First-principles data

Task: estimate the DD-r2SCANH with spin-orbit coupling result for CaNb2O6 (P2_1/c).
Answer: calculated energy gap 5.42 eV

Q: What does r2SCAN+U+rVV10 give for Br8HgMn4 (R-3m)?
A: The E above hull is 72 meV atom⁻¹, the theoretical density is 3.84 g/cm³ and the heat of formation with spin-orbit effects included is -1.079 eV/atom.

Task: estimate the HSE06 result for C on P's site in SrAgP (P63/mmc).
Answer: (0/-) charge transition level above the VBM 0.00 eV and (0/-) charge transition level below the CBM 0.89 eV

Task: estimate the r2SCAN result for Ag3AsO4 (R3c).
Answer: strongest infrared line wavenumber 745 cm⁻¹, intensity of the strongest IR band 1175 km/mol, total infrared absorption intensity 3229 km/mol and maximum polar-mode LO frequency ω_LO 813 cm⁻¹